| compound | space group | method | result |
|---|---|---|---|
| Ba<sub>3</sub>Mn<sub>2</sub>TaO<sub>9</sub> | No. 12 | r2SCAN+U | unit cell volume (Z = 2) 386.4 Å³ |
| ordered Rb<sub>2</sub>KAs<sub>0.25</sub>P<sub>0.75</sub> | No. 44 | DFT-HSE06 | unit cell volume (32 atoms) 1256 Å³ |
| TaNb<sub>2</sub>V<sub>2</sub>N<sub>5</sub> | No. 156 | optB88-vdW | unit cell volume 100.9 Å³; number of atoms in the cell 10 |
| CuAg | No. 227 | DFT (LDA) | unit cell volume 439.4 Å³; number of atoms in the cell 32 |
| Cu<sub>2</sub>NiO<sub>2</sub>F | No. 164 | PBE+U | unit cell volume (Z = 2) 123.5 Å³ |
| Ba<sub>2</sub>SrOsO<sub>6</sub> | No. 87 | DFT-r2SCAN | unit cell volume 312.6 Å³; number of formula units Z 2; volume per atom 15.63 Å³ |
| TaHf<sub>2</sub>C<sub>3</sub> | No. 164 | DFT-PBE | unit cell volume 72.66 Å³; number of atoms in the cell 6 |
| Sc<sub>2</sub>YS | No. 166 | DFT-PBEsol | unit cell volume (hexagonal axes) 274.3 Å³; number of formula units Z 3 |